DFT results

| Crystal | Space group | Theory | Hole effective mass along the a axis [m_e] | Hole eff. mass (c direction) [m_e] | Hole effective mass along b [m_e] |
|---|---|---|---|---|---|
| Mg2MoN4Sr | Pmn2_1, orthorhombic | r²SCAN | 1.4 | 3.1 | 3.7 |